First-principles data

Crystal; Symmetry; Case; Theory; AMSET input static dielectric constant ε0; ħω_po [meV]
Cu2InGaTe4; I-4, tetragonal; -; phonons at Γ and the response to a field (r²SCAN+rVV10); 13.6; 21
CaAl2Si2-type BaCd2As2; -; -; phonons at Γ and the response to a field (r²SCAN+rVV10); 20.2; 23
Ba3(AsO4)2; R-3m, rhombohedral; -; phonons at Γ and the response to a field (r²SCAN); 18.5; 34
CuGaCl4; P-42c, tetragonal; temperature: 300, bands: hse06, carriers: electrons, doping: 19; phonons at Γ and the response to a field (r²SCAN+U+rVV10); 4.8; 22